{"compound": "TiWGe", "space_group": "P-62m, hexagonal", "method": "PET-OMAD-S (machine-learned potential)", "unit-cell volume (Z = 3) [Å³]": 138.7}